Computed values

NaP [P212121] / AMSET without the carriers' screening of phonons (r2SCAN's bands fitted to HSE06's, with spin-orbit coupling) / Fröhlich scattering fraction for holes in the impurity-free crystal at 600 K: 98 % / best-to-worst-axis S²σ ratio at 600 K from AMSET, at the hole concentration that maximises the best-axis S²σ: 2.3 / AMSET best-axis power factor S²σ at optimal hole doping at 600 K: 4.4 μW/(cm K²) / AMSET electrical conductivity at 600 K for a hole concentration of 10¹⁹ cm⁻³: 7 S/cm / AMSET-calculated mobility at 600 K for a hole concentration of 10¹⁹ cm⁻³: 4 cm²/(V s)
orthorhombic MgS3Zn2 [Cmc21, orthorhombic] / AMSET without the carriers' screening of phonons (r2SCAN's bands fitted to HSE06's, with spin-orbit coupling) / Fröhlich scattering fraction for holes in the impurity-free crystal at 600 K: 95 % / best-to-worst-axis S²σ ratio at 600 K from AMSET, at the hole concentration that maximises the best-axis S²σ: 1.2 / AMSET best-axis power factor S²σ at optimal hole doping at 600 K: 11.4 μW/(cm K²) / AMSET electrical conductivity at 600 K for a hole concentration of 10¹⁹ cm⁻³: 6 S/cm / AMSET-calculated mobility at 600 K for a hole concentration of 10¹⁹ cm⁻³: 4 cm²/(V s)
tetragonal CuN2P [I-42d, tetragonal] / AMSET without the carriers' screening of phonons (r2SCAN's bands fitted to HSE06's, with spin-orbit coupling) / Fröhlich scattering fraction for holes in the impurity-free crystal at 600 K: 94 % / best-to-worst-axis S²σ ratio at 600 K from AMSET, at the hole concentration that maximises the best-axis S²σ: 1.6 / AMSET best-axis power factor S²σ at optimal hole doping at 600 K: 14.5 μW/(cm K²) / AMSET electrical conductivity at 600 K for a hole concentration of 10¹⁹ cm⁻³: 3 S/cm / AMSET-calculated mobility at 600 K for a hole concentration of 10¹⁹ cm⁻³: 2 cm²/(V s)